BiGeAsO6 (P312)
functional: r2SCAN, with polar phonons by Feynman's polaron
effective mass of the large electron polaron: 0.606 mₑ
hole large-polaron effective mass: 0.904 mₑ